We ran r2SCAN+U on orthorhombic MoZr2CeO8 [Cmmm] and found that its electron density-of-states effective mass is 28 m0, its Nc at 300 K is 3.7e+21 cm^-3, its spacing of the two lowest conduction bands in the spin channel of the CBM is 0.10 eV, its hole mass is 9.4 m0, its hole DOS effective mass is 9.8 m0 and its valence-band effective DOS at 300 K is 7.7e+20 cm^-3.